| compound | space group | functional | result |
|---|---|---|---|
| manganese dioxide | Pbcn | r2SCAN+U | unit cell volume (Z = 8) 218.2 Å³ |
| TiGeSiO6 | P2 | DFT (PBEsol) | unit cell volume (Z = 1) 150.3 Å³ |
| Rh3Mg2Lu2Te8 | R-3m | rev-vdW-DF2 | cell volume V (hexagonal axes) 1158 Å³; number of atoms in the cell 45; volume per atom 25.73 Å³ |
| PdPt2TeSe5 | Cm | WC | conventional cell volume (18 atoms) 368.3 Å³ |
| InKIBr2 | P1 | DFT (PBEsol) | unit cell volume 374.9 Å³; number of atoms in the cell 10; volume per atom 37.49 Å³ |
| Ta2TeSe3 | P-6m2 | r2SCAN+rVV10 | conventional cell volume (12 atoms) 283.2 Å³ |
| CoNbSe4 | P-6m2 | rev-vdW-DF2 | conventional cell volume (6 atoms) 117.7 Å³ |
| RbCs3 | Fm-3m | DFT (PBE) | unit cell volume 1733 Å³; number of atoms in the cell 16 |
| YMo4Cu3O12 | Im-3 | DFT (PBEsol) | unit-cell volume (40 atoms) 421.4 Å³ |
| SnHgAg2S4 | I-42m | r2SCAN meta-GGA | unit cell volume (Z = 2) 395.6 Å³ |
| Ba4XeF14 | I4 | HSE06 hybrid DFT | unit cell volume 644.9 Å³; number of formula units Z 2 |
| Sn6B3O9Br2Cl | R3 | HSE06 hybrid DFT | unit cell volume (hexagonal axes, 63 atoms) 1219 Å³ |
| Al6InAg24GdF48 | P1 | r2SCAN meta-GGA | cell volume (Z = 1) 1062 Å³ |
| ZnCd2PbSe4 | Pm | SevenNet-l3i5 (machine-learned potential) | unit cell volume 243.4 Å³; number of formula units Z 1 |
| Al3Ti7B20 | Pmmm | r2SCAN meta-GGA | unit cell volume (Z = 1) 253.2 Å³; volume per atom 8.440 Å³ |
| RuHf3 | Pm-3n | PET-MAD-S 1.6 (machine-learned potential) | cell volume V 153.3 Å³; number of formula units Z 2 |
| TaAlIr3 | Cmcm | r2SCAN+SOC | unit cell volume (20 atoms) 298.0 Å³ |
| AcCsSe2 | P63/mmc | r2SCAN meta-GGA | volume of the conventional unit cell (Z = 2) 311.5 Å³ |
| defect chalcopyrite Al2HgSe4 | - | DFT (PBE) | volume of the unit cell (14 atoms) 375.9 Å³; volume per atom 26.85 Å³ |
| barium hexafluorostannate | R-3 | r2SCAN meta-GGA | volume of the conventional unit cell (hexagonal axes, Z = 3) 348.7 Å³ |
| L12 TiAl3 | Pm-3m | BEEF-vdW | unit cell volume 62.68 Å³; number of atoms in the cell 4 |
| MgCuSnGeO6 | R3 | DFT (PBEsol) | unit cell volume (hexagonal axes, 30 atoms) 315.6 Å³ |
| IrGe | P63mc | r2SCAN meta-GGA | unit cell volume 252.6 Å³; number of formula units Z 8; volume per atom 15.79 Å³ |
| Pt2SnSSe5 | Cm | r2SCAN+D3(BJ) | volume of the conventional unit cell (18 atoms) 408.2 Å³ |